Calculated properties

compound; symmetry; case; functional; volume V calculated within the local density approximation (LDA) [A^3/atom]; formation energy in the local density approximation [eV/atom]
Co2Al2Si; P-3m1; compare: elements; LDA; 12.30; -0.640